## SmPaO₄ (R3̄m)
r2SCAN meta-GGA results
remark: 4f moments left out
magnetic moment: 0.00 μB/formula unit

## In₉RhTe₈ (R3̄)
r2SCAN+rVV10 results
M_tot per f.u.: 0.00 Bohr magnetons